Calculated properties

DFT (r2SCAN) run on rhombohedral MgY2SiSe6 (R-3, rhombohedral) finished: volume of the unit cell (hexagonal axes) = 740.1 Å³, number of atoms in the cell = 30
r2SCAN+rVV10 run on MnCo4 (I4/m) finished: unit cell volume (10 atoms) = 113.2 Å³, volume per atom = 11.32 Å³
HSE06+D3 run on monoclinic ZrBr4 (P2/c, monoclinic) finished: unit cell volume = 314.0 Å³, number of formula units Z = 2, volume per atom = 31.40 Å³
DFT (PBEsol) run on trigonal CsMnFeO6 (P-31c, trigonal) (remark: not the ground state) finished: unit cell volume (Z = 2) = 269.3 Å³
DFT (PBE) run on hexagonal SiSn (P-6m2, hexagonal) finished: unit cell volume = 111.6 Å³, number of formula units Z = 2, volume per atom = 27.89 Å³
DFT (PBE) run on monoclinic TiPd2NiSi4 (Pm, monoclinic) finished: conventional cell volume = 115.3 Å³, number of formula units Z = 1
DFT (PBE) run on tetragonal Hf4RuPd (P4/mmm, tetragonal) finished: conventional cell volume = 114.8 Å³, number of atoms in the cell = 6, volume per atom = 19.13 Å³
DFT (PBE) run on SrPdO2 (P4/mmm) finished: cell volume = 59.32 Å³, number of atoms in the cell = 4